Computed values

Sc3Hf2ZrN6 [C2/m] / r²SCAN / EFG V_zz (Hf): -0.54 ×10²¹ V/m² / asymmetry parameter of the electric field gradient at Hf: 0.64 / abs(C_Q) for Hf: 44.2 MHz / highest NQR transition frequency for Hf: 9.06 MHz / EFG V_zz (Zr): 0.37 ×10²¹ V/m² / asymmetry parameter of the electric field gradient at Zr: 0.13
H4O5S [#19] / r2SCAN+rVV10 / EFG V_zz (S): 4.20 ×10²¹ V/m² / asymmetry parameter of the electric field gradient at S: 0.06 / abs(C_Q) for S: 7.04 MHz / highest NQR transition frequency for S: 3.52 MHz
gold scandium sulfide (AuScS2) [#15] / r²SCAN / EFG V_zz (Sc): 1.60 ×10²¹ V/m² / asymmetry parameter of the electric field gradient at Sc: 0.43 / abs(C_Q) for Sc: 8.50 MHz / highest NQR transition frequency for Sc: 1.79 MHz / EFG V_zz (S): 7.25 ×10²¹ V/m² / asymmetry parameter of the electric field gradient at S: 0.09
Ca2ScPt4Ge3 [P-4m2] / r²SCAN / EFG V_zz (Ca): 1.16 ×10²¹ V/m² / asymmetry parameter of the electric field gradient at Ca: 0.49 / abs(C_Q) for Ca: 1.14 MHz / highest NQR transition frequency for Ca: 0.238 MHz / EFG V_zz (Sc): 1.55 ×10²¹ V/m² / asymmetry parameter of the electric field gradient at Sc: 0.00
CuGa3 [P4/mmm] / r²SCAN / EFG V_zz (Cu): 0.31 ×10²¹ V/m² / asymmetry parameter of the electric field gradient at Cu: 0.00 / abs(C_Q) for Cu: 1.66 MHz / highest NQR transition frequency for Cu: 0.830 MHz
CdMgGeCl6 [#102] / r2SCAN+rVV10 / EFG V_zz (Mg): -0.33 ×10²¹ V/m² / asymmetry parameter of the electric field gradient at Mg: 0.62 / abs(C_Q) for Mg: 1.60 MHz / highest NQR transition frequency for Mg: 0.451 MHz / EFG V_zz (Cd): -2.17 ×10²¹ V/m² / asymmetry parameter of the electric field gradient at Cd: 0.74
BaYB2O6 [#148] / r²SCAN / EFG V_zz (B): 2.69 ×10²¹ V/m² / asymmetry parameter of the electric field gradient at B: 0.00 / abs(C_Q) for B: 2.64 MHz / highest NQR transition frequency for B: 1.32 MHz / EFG V_zz (O): 2.54 ×10²¹ V/m² / asymmetry parameter of the electric field gradient at O: 0.97
LiCrAl6 [P4/mmm] / r²SCAN / EFG V_zz (Li): -0.02 ×10²¹ V/m² / EFG V_zz (Cr): 0.75 ×10²¹ V/m² / asymmetry parameter of the electric field gradient at Cr: 0.00 / abs(C_Q) for Cr: 2.71 MHz / highest NQR transition frequency for Cr: 1.35 MHz
Bi3SeS3 [P21/m] / r2SCAN+rVV10 / EFG V_zz (Se): 9.64 ×10²¹ V/m² / asymmetry parameter of the electric field gradient at Se: 0.34
C5H5AgO4 [C2/c] / r2SCAN+rVV10 / EFG V_zz (Ag): -11.2 ×10²¹ V/m² / asymmetry parameter of the electric field gradient at Ag: 1
ZnCr4GeN2 [#187] / r²SCAN / EFG V_zz (Zn): -7.32 ×10²¹ V/m² / asymmetry parameter of the electric field gradient at Zn: 0.35 / abs(C_Q) for Zn: 21.6 MHz / highest NQR transition frequency for Zn: 6.33 MHz / EFG V_zz (Ge): -16.1 ×10²¹ V/m² / asymmetry parameter of the electric field gradient at Ge: 0.23
Sr2MgIrGa2 [Ibam] / r²SCAN / EFG V_zz (Sr): 3.05 ×10²¹ V/m² / asymmetry parameter of the electric field gradient at Sr: 0.65 / abs(C_Q) for Sr: 22.5 MHz / highest NQR transition frequency for Sr: 3.62 MHz / EFG V_zz (Mg): 0.79 ×10²¹ V/m² / asymmetry parameter of the electric field gradient at Mg: 0.01
Hf-Pd-Sn compound HfPdSn [#186] / r²SCAN / EFG V_zz (Hf): -4.82 ×10²¹ V/m² / asymmetry parameter of the electric field gradient at Hf: 0.00 / abs(C_Q) for Hf: 393 MHz / highest NQR transition frequency for Hf: 84.2 MHz / EFG V_zz (Pd): -0.88 ×10²¹ V/m² / asymmetry parameter of the electric field gradient at Pd: 0.00
Pd-Cu-In compound Pd15CuIn4 [#123] / r²SCAN / EFG V_zz (Cu): 0.18 ×10²¹ V/m² / asymmetry parameter of the electric field gradient at Cu: 0.00 / abs(C_Q) for Cu: 0.960 MHz / highest NQR transition frequency for Cu: 0.480 MHz
francium sodium antimonide (Fr2NaSb) [#194] / r2SCAN+rVV10 / EFG V_zz (Sb): -0.43 ×10²¹ V/m² / asymmetry parameter of the electric field gradient at Sb: 0.00 / abs(C_Q) for Sb: 5.62 MHz / highest NQR transition frequency for Sb: 1.69 MHz
CuN4S4Cl2 [#62] / r2SCAN+rVV10 / EFG V_zz (Cu): -14.3 ×10²¹ V/m² / asymmetry parameter of the electric field gradient at Cu: 0.03 / abs(C_Q) for Cu: 76.3 MHz / highest NQR transition frequency for Cu: 38.1 MHz